DFT results

HfWN₂ (#62) by r2SCAN -> K_0 320 GPa